{"compound": "Ag3Zn7", "space_group": "No. 12", "method": "DFT-r2SCAN", "permittivity at 633 nm (ε1)": -23, "permittivity at 633 nm (ε2)": 20}
{"compound": "CaNiSb", "space_group": "No. 62", "method": "DFT-r2SCAN", "permittivity at 633 nm (ε1)": 9.1, "permittivity at 633 nm (ε2)": 8.4}
{"compound": "La2MgIr3P4", "space_group": "P-4m2", "method": "DFT-r2SCAN", "permittivity at 633 nm (ε1)": 2.6, "permittivity at 633 nm (ε2)": 9.6}
{"compound": "SrCaZn2Si2", "space_group": "P-3m1", "method": "DFT-r2SCAN", "permittivity at 633 nm (ε1)": 8.9, "permittivity at 633 nm (ε2)": 26}
{"compound": "La4AsS3", "space_group": "No. 221", "method": "r²SCAN+rVV10", "permittivity at 633 nm (ε1)": 0.81, "permittivity at 633 nm (ε2)": 1.9}
{"compound": "ScCoGe", "space_group": "No. 129", "method": "DFT-r2SCAN", "permittivity at 633 nm (ε1)": 3.2, "permittivity at 633 nm (ε2)": 15}
{"compound": "HfTaGe", "space_group": "No. 62", "method": "DFT-r2SCAN", "permittivity at 633 nm (ε1)": 3.6, "permittivity at 633 nm (ε2)": 21}
{"compound": "ZrP2", "space_group": "No. 129", "method": "DFT-r2SCAN", "permittivity at 633 nm (ε1)": 14, "permittivity at 633 nm (ε2)": 22}
{"compound": "SmCuSi", "space_group": "P63/mmc", "method": "DFT-r2SCAN", "permittivity at 633 nm (ε1)": -4.2, "permittivity at 633 nm (ε2)": 10}
{"compound": "BaCoGa", "space_group": "No. 129", "method": "r²SCAN+rVV10", "permittivity at 633 nm (ε1)": -0.22, "permittivity at 633 nm (ε2)": 12}
{"compound": "Cu6Au2Zn", "space_group": "No. 12", "method": "DFT-r2SCAN", "permittivity at 633 nm (ε1)": -13, "permittivity at 633 nm (ε2)": 9.9}
{"compound": "Th3Si2", "space_group": "No. 127", "method": "DFT-r2SCAN", "permittivity at 633 nm (ε1)": -8.6, "permittivity at 633 nm (ε2)": 26}